{"compound": "Ni5Rh4", "space_group": "I4/mmm", "method": "r2SCAN", "energy above the convex hull [meV per atom]": 29, "cohesive energy of the solid [eV atom⁻¹]": 4.98, "density of states at the Fermi level [per eV per atom]": 0.90, "unenhanced Sommerfeld coefficient γ [mJ/(mol K²)]": 19.17, "volumetric mass density [g/cm³]": 10.63}
{"compound": "CaY3Ag4", "space_group": "P4/mmm", "method": "r2SCAN", "energy above the convex hull [meV per atom]": 7, "cohesive energy of the solid [eV atom⁻¹]": 3.55, "density of states at the Fermi level [per eV per atom]": 0.60, "unenhanced Sommerfeld coefficient γ [mJ/(mol K²)]": 11.28, "volumetric mass density [g/cm³]": 6.35}
{"compound": "A15 Zr3Au", "method": "r2SCAN", "heat capacity C_v at 50 K [J/(mol K)]": 39.6, "heat capacity C_v at 100 K [J/(mol K)]": 74.8, "heat capacity C_v at 200 K [J/(mol K)]": 92.4, "heat capacity C_v at 298 K [J/(mol K)]": 96.4, "heat capacity C_v at 600 K [J/(mol K)]": 98.8, "heat capacity C_v at 1000 K [J/(mol K)]": 99.6}
{"compound": "a-As–Se–S (45 at.% As, 38 at.% Se and 17 at.% S)", "method": "r2SCAN+rVV10", "remark": "a learned potential made the glass", "S_vib(300 K) [k_B per atom]": 4.73, "phonon zero-point energy [meV per atom]": 29.5}
{"compound": "TbRhSn", "space_group": "P-62m", "method": "r2SCAN, harmonic", "min ω_opt(Γ) (r2SCAN, < 0 if imaginary) [cm^-1]": 82, "highest q = 0 phonon frequency from the analytic part of the r2SCAN dynamical matrix [cm^-1]": 185, "DFT-r2SCAN zero point energy [meV per atom]": 21.3, "r2SCAN phonon entropy S_ph(298 K) [J/(mol K)]": 125.4}
{"compound": "TaMnIrPt", "space_group": "Pmmm", "method": "r2SCAN", "energy above the convex hull [meV per atom]": 91, "cohesive energy of the solid [eV atom⁻¹]": 6.61, "density of states at the Fermi level [per eV per atom]": 0.50, "unenhanced Sommerfeld coefficient γ [mJ/(mol K²)]": 4.76, "volumetric mass density [g/cm³]": 17.32, "heat of formation with spin-orbit effects included [eV atom⁻¹]": -0.612}
{"compound": "Sn3TiS2Se3", "space_group": "P3m1", "method": "PBEsol+DMFT", "Sommerfeld constant [mJ/(mol K²)]": 9.792}
{"compound": "Ti3SiO", "space_group": "Cmcm", "method": "r2SCAN", "energy above the convex hull [meV per atom]": 0.0, "cohesive energy of the solid [eV atom⁻¹]": 5.91, "density of states at the Fermi level [per eV per atom]": 0.38, "unenhanced Sommerfeld coefficient γ [mJ/(mol K²)]": 4.50, "volumetric mass density [g/cm³]": 4.81}
{"compound": "RhAgP2O8", "space_group": "C2/m", "system": "+3% biaxial strain in the (001) plane, other dimensions held", "method": "PBEsol+DMFT", "Sommerfeld constant [mJ/(mol K²)]": 3.07}
{"compound": "Ni2IO6", "space_group": "Pnnm", "method": "r2SCAN+U, quasi-harmonic to first order, at constant pressure, with the electrons' part, if any", "heat capacity at constant pressure at room temperature (r2SCAN+U) [J/(mol K)]": 171.9}
{"compound": "MoSn2", "space_group": "I4/mcm", "method": "r2SCAN", "energy above the convex hull [meV per atom]": 68, "cohesive energy of the solid [eV atom⁻¹]": 3.98, "density of states at the Fermi level [per eV per atom]": 0.40, "unenhanced Sommerfeld coefficient γ [mJ/(mol K²)]": 2.85, "volumetric mass density [g/cm³]": 8.88, "heat of formation with spin-orbit effects included [eV atom⁻¹]": 0.070}
{"compound": "SnP", "space_group": "I4mm", "method": "r2SCAN", "lowest zone-centre optic mode frequency (negative when imaginary) [cm^-1]": 197.7, "linear CTE α_avg (300 K) [×10⁻⁶ K⁻¹]": 10.77, "in-plane (⊥ c) coefficient of linear thermal expansion at room temperature [×10⁻⁶ K⁻¹]": 15.16, "linear expansion coefficient α_∥c at room temperature [×10⁻⁶ K⁻¹]": 1.990, "Grüneisen constant γ at room temperature": 1.158, "molar heat capacity at constant pressure and 300 K [J/(mol K)]": 47.70}
{"compound": "Nb2SnTe6", "space_group": "C2/m", "method": "PBEsol+DMFT", "Sommerfeld constant [mJ/(mol K²)]": 9.639}
{"compound": "Ca3MnSc3Se8", "space_group": "R-3m", "method": "r2SCAN", "energy above the convex hull [meV per atom]": 60, "cohesive energy of the solid [eV atom⁻¹]": 4.70, "density of states at the Fermi level [per eV per atom]": 0.24, "unenhanced Sommerfeld coefficient γ [mJ/(mol K²)]": 8.5, "volumetric mass density [g/cm³]": 4.35}
{"compound": "Sn2VS4Te2", "space_group": "Cm", "method": "PBEsol+DMFT", "Sommerfeld constant [mJ/(mol K²)]": 12.249}
{"compound": "Cs2Se2Br", "space_group": "C2/m", "method": "r2SCAN+rVV10", "energy above the convex hull [meV per atom]": 111, "cohesive energy of the solid [eV atom⁻¹]": 2.92, "density of states at the Fermi level [per eV per atom]": 0.019, "unenhanced Sommerfeld coefficient γ [mJ/(mol K²)]": 0.25, "volumetric mass density [g/cm³]": 4.08}
{"compound": "Cd2AgAlTe4", "space_group": "I-42m", "method": "PBEsol", "lowest zone-centre optic mode frequency (negative when imaginary) [cm^-1]": 32.77, "linear CTE α_avg (300 K) [×10⁻⁶ K⁻¹]": 5.136, "Grüneisen constant γ at room temperature": 0.562, "molar heat capacity at constant pressure and 300 K [J/(mol K)]": 192.32, "standard entropy at 298.15 K [J/(mol K)]": 357.52}
{"compound": "Hf2NbGa2", "space_group": "P4/mbm", "method": "r2SCAN", "energy above the convex hull [meV per atom]": 57, "cohesive energy of the solid [eV atom⁻¹]": 5.46, "density of states at the Fermi level [per eV per atom]": 0.70, "unenhanced Sommerfeld coefficient γ [mJ/(mol K²)]": 8.20, "volumetric mass density [g/cm³]": 10.67, "heat of formation with spin-orbit effects included [eV atom⁻¹]": -0.494}
{"compound": "Mo3VS3Se5", "space_group": "P3m1", "method": "PBEsol+DMFT", "Sommerfeld constant [mJ/(mol K²)]": 14.86}
{"compound": "VW3Se8", "space_group": "Pmm2", "system": "-0.5% biaxial strain in the (010) plane", "method": "PBEsol+DMFT", "Sommerfeld constant [mJ/(mol K²)]": 8.59}
{"compound": "Zr2FeCu", "space_group": "P4/mmm", "method": "r2SCAN", "energy above the convex hull [meV per atom]": 88, "cohesive energy of the solid [eV atom⁻¹]": 5.06, "density of states at the Fermi level [per eV per atom]": 0.82, "unenhanced Sommerfeld coefficient γ [mJ/(mol K²)]": 7.76, "volumetric mass density [g/cm³]": 7.39}
{"compound": "Pa2ZnSi3", "space_group": "P-6m2", "method": "r2SCAN", "energy above the convex hull [meV per atom]": 0.0, "cohesive energy of the solid [eV atom⁻¹]": 5.18, "density of states at the Fermi level [per eV per atom]": 1.00, "unenhanced Sommerfeld coefficient γ [mJ/(mol K²)]": 14.10, "volumetric mass density [g/cm³]": 8.96, "heat of formation with spin-orbit effects included [eV atom⁻¹]": -0.499}
{"compound": "ordered W1.5Mo0.5Si", "space_group": "Fmm2", "system": "-2% uniaxial strain along [100]", "method": "PBEsol+DMFT", "Sommerfeld constant [mJ/(mol K²)]": 4.281}
{"compound": "NaCaYCdF8", "space_group": "I-4m2", "method": "r2SCAN, quasi-harmonic to first order, at constant pressure, with the electrons' part, if any", "r2SCAN isobaric heat capacity at room temperature [J/(mol K)]": 274}